Calculated properties

[r2SCAN] BeHfO3 on an InGaAs2 substrate (remark: a learned potential made the glass; this method failed its lab check): dielectric layer mass density = 7.036 g cm⁻³, ε∞ of the gate dielectric = 3.651